DFT results

compound & symmetry & method & result \\
\hline
Cu2SiSe3 & #9 & r²SCAN & unit-cell volume 496.1 Å³; number of formula units Z 4 \\
LiTlBaMgMoO4(PO4)2 & #147 & r²SCAN+rVV10 & unit-cell volume 482.2 Å³; number of atoms in the cell 38 \\
Hf2FeCu & #225 & PET-OMat-S (machine-learned potential) & unit-cell volume 257.8 Å³; number of formula units Z 4 \\
NaCaAs & #129 & r²SCAN & unit-cell volume (6 atoms) 147.1 Å³ \\
In2Ga3P2Sb3 & #160 & PBEsol & unit-cell volume (hexagonal axes) 819.4 Å³; number of atoms in the cell 30 \\
HfVIr6 & #225 & PBEsol & unit-cell volume (Z = 4) 460.2 Å³ \\
MgInPt2Zn2 & #44 & PET-MAD-S 1.6 (machine-learned potential) & unit-cell volume (12 atoms) 197.3 Å³ \\
LiAlS4 & #14 & r²SCAN & unit-cell volume 203.3 Å³; number of formula units Z 2 \\